DFT results

Formula	Symmetry	Method	Interband ε2 (0.5 eV)	Interband ε2 (0.75 eV)	Interband ε2 (1 eV)	Interband ε2 (1.25 eV)	Interband ε2 (1.5 eV)	Interband ε2 (2 eV)
Y6SiSe5	C2/m	r2SCAN	55	23	7.4	3.5	2.3	2.1